1. orthorhombic La₄SbTeSe₂ [Imma]: r2SCAN+rVV10 electrons per atom (filled shells, La 5d) 2.1, electrons per atom (filled shells, La 4f) 0.2, band centre from the Fermi level (filled shells, La 4f) -2.13 eV, electrons per atom (filled shells, Sb 5s) 1.5, band centre from the Fermi level (filled shells, Sb 5s) -9.31 eV, electrons per atom (filled shells, Sb 5p) 3.7